[HISS] AlMnMo [I4mm, no. 107]: unit-cell volume = 79.29 Å³, number of formula units Z = 2, volume per atom = 13.21 Å³
[PBE] InAlO3 [R-3c, no. 167]: unit-cell volume (hexagonal axes, Z = 6) = 308.2 Å³, volume per atom = 10.27 Å³
[r2SCAN+rVV10] MgSO3·5H2O [P1]: unit-cell volume = 162.4 Å³, number of formula units Z = 1
[r2SCAN] Li2Al2SeS3 [C2]: unit-cell volume = 328.5 Å³, number of formula units Z = 2, volume per atom = 20.53 Å³